Cu3Co6Se8 in R-3m by DFT (r2SCAN) -> maximum atomic magnetic moment μ_max 2.05 μB, spontaneous magnetization 0.00 T, magnitude of the spin polarisation P at the Fermi energy 0.00 %, min(E_non-FM) − E_FM -154.6 meV per magnetic atom